GGA-PBEsol predicts that Al2HfMgO6 (No. 146) has a mean atomic volume of 9.7 Å^3/atom.
HSE predicts that DyOSi3 (No. 164) (remark: 4f levels left out) has a calculated bandgap of 1.24 eV.
r²SCAN gives Ba3Mg4Ga4 (Immm) an abs. cross section per particle volume (small sphere in water, 400–700 nm) of 15 μm²/μm³ and an abs. cross section per particle volume (small sphere in water, 700–1350 nm) of 5.8 μm²/μm³.
r2SCAN+rVV10 with HSE06 band edges gives Ag2In2S3Se (No. 5) a Fermi-level limit for hole doping measured upward from the top of the valence band of 0.17 eV and an EC − EF at the n-type dopability limit of -0.11 eV.
r²SCAN predicts that Cu7Si (No. 225) has a shortest Cu–Cu distance of 2.53 Å and a minimum copper–silicon bond distance d_min of 2.53 Å.
r2SCAN+rVV10 gives PtSe6Sn2 (No. 162) (+1.5% equibiaxial strain in (0001), other strain components zero) a minimum optical phonon frequency ω_min at the Γ point (imaginary modes negative) of 57.71 cm⁻¹.
r2SCAN+rVV10 gives a film of B2 VTc(110) on rock-salt PaN(110) a W_sep of 3.82 J/m^2, a d_min (film–substrate) of 1.97 Å and a contact potential difference Φ(film) − Φ(substrate) of 2.02 eV.
r²SCAN predicts that Nb2RuTa2 (No. 139) has an interband ε2 at 0.5 eV of 65, an interband ε2 at 0.75 eV of 58, an interband ε2 at 1 eV of 51, an interband ε2 at 1.25 eV of 47, an interband ε2 at 1.5 eV of 42 and an interband ε2 at 2 eV of 29.
r²SCAN gives BaIn2Mg2Sr2 (No. 166) a Ba 5p electron count per atom (filled states) of 6.0, a barycentre of the filled part of the Ba 5p band referenced to the Fermi energy of -14.18 eV, an In 5s electron count per atom (filled states) of 1.6, a barycentre of the filled part of the In 5s band referenced to the Fermi energy of -5.20 eV, an In 5p electron count per atom (filled states) of 3.9 and a barycentre of the filled part of the In 5p band referenced to the Fermi energy of -1.07 eV.
PET-OMat-S (machine-learned potential) predicts that Co3FeMnNi2Pt (No. 10) (biaxially strained by +3.6% in the (001) plane) has a strain energy per atom of 30.59 meV atom⁻¹ and an average of the two in-plane principal stresses (tension taken as positive) of 10.87 GPa.
r²SCAN predicts that Fe2Pt3Rh3 (No. 47) has a ΔHf of -0.24 eV atom⁻¹.
r2SCAN+rVV10 with HSE06 band edges gives Cl substituting for O in O5PdSe2 (No. 15) (8f (0.13, 0.23, 0.13)) an unpaired-spin count for q = +1 of 0.00, an unpaired-spin count for q = 0 of 1 and an unpaired-spin count for q = -1 of 0.00.
r²SCAN gives CaPt5Si2 (No. 71) a minimum platinum–silicon bond distance d_min of 2.33 Å and a minimum calcium–silicon bond distance d_min of 3.16 Å.
r²SCAN gives the (10-10) surface plane of Ga12O19Sr (No. 186) a valence band maximum below the vacuum level of 5.13 eV.
GGA-PBEsol gives the (11-20) surface plane of Co3PdPt (No. 160) (slab thickness = 9.2 Å) a work function φ of 4.67 eV.
r2SCAN with spin–orbit coupling gives hole carriers in Na2S2Zn (No. 72) a peak relaxation-time-normalized power factor at 300 K of 13 ×10¹⁰ W/(m K² s), a peak relaxation-time-normalized power factor at 600 K of 29 ×10¹⁰ W/(m K² s) and a peak relaxation-time-normalized power factor at 900 K of 35 ×10¹⁰ W/(m K² s).
r2SCAN+rVV10 with HSE06 band edges predicts that the orthorhombic PdSi(011)/kesterite Cu2ZnSnS4(100) interface (remark: this method failed a lab check: a barrier's change between two metals on one substrate) has a φBn of 0.541 eV and a φBp of 0.789 eV.
r2SCAN with spin–orbit coupling gives ScV2 (No. 139) an orbital moment μL of V for spins parallel to the c axis of -0.022 μB and an orbital moment per V atom (M ∥ a) of -0.019 μB.
optB86b-vdW gives C2Nb4PZn (No. 187) a mean atomic volume of 14.0 Å^3/atom.
r²SCAN gives chalcopyrite CuGaSe2 (I-42d) a calculated minimum direct band gap of 0.57 eV. Measurements on it find a band gap of 1.7 eV (chalcopyrite, 298 K).
r²SCAN gives Pd4Au5 (Immm) a partial DOS of Pd 4d states at EF per eV and Pd atom of 0.62 and a partial DOS of Au 5d states at EF per eV and Au atom of 0.10.
r2SCAN+rVV10 gives FrKNaSb (No. 164) a ΔHf of -0.55 eV atom⁻¹.
r²SCAN gives La2Sc3Sn4 (No. 14) a ħω_p of 1.75 eV, an RMS Fermi velocity of 2.34 ×10⁵ m/s, a ρ0λ product of 39.8 ×10⁻¹⁶ Ω m², a lowest Drude plasma frequency of 1.31 eV, a largest principal plasma frequency of 2.02 eV and a ρλ along the most favorable axis of 32.0 ×10⁻¹⁶ Ω m².
r²SCAN predicts that Lu2Mo3O12 (Pbcn) has a ρ of 4.06 g cm⁻³, a formation energy with respect to competing phases of -17 meV atom⁻¹ and a cohesive energy per atom of 6.21 eV atom⁻¹.
r²SCAN predicts that As5Ca3Rh6 (No. 59) has a ħω_p of 2.53 eV, an RMS Fermi velocity of 2.82 ×10⁵ m/s, a ρ0λ product of 24.5 ×10⁻¹⁶ Ω m², a lowest Drude plasma frequency of 1.70 eV, a largest principal plasma frequency of 3.01 eV and a ρλ along the most favorable axis of 17.7 ×10⁻¹⁶ Ω m².
r2SCAN+U shifted to the HSE06 gap predicts that BaSrMn2O6 (P63/mmc) has a no(589 nm) of 2.37 and a real part of the refractive index for E ∥ c at 589 nm of 2.51.
HSE gives Ba2O4Y (No. 139) a calculated minimum direct band gap of 0.49 eV.
GGA-PBEsol gives zinc blende BeSe a ΔHf of -0.80 eV atom⁻¹.
r²SCAN predicts that BCa8O48Ru8Sr8Y7 (No. 1) has a B0 of 132 GPa.
r²SCAN predicts that Ni2ZnAl (P4/mmm) has a ⟨V_Bader⟩(Ni) of 14.9 Å3, a ⟨V_Bader⟩(Zn) of 11.4 Å3 and a ⟨V_Bader⟩(Al) of 5.5 Å3.
r²SCAN gives Y3Rh2AgIn3 (P-62m) a R(450 nm) of 51 %, a R(550 nm) of 53 %, a R(633 nm) of 52 % and a R(650 nm) of 53 %.
r2SCAN+rVV10 gives Ba3Ca2Sb4 (No. 12) a DOS at EF with SOC of 0.08 per eV per atom.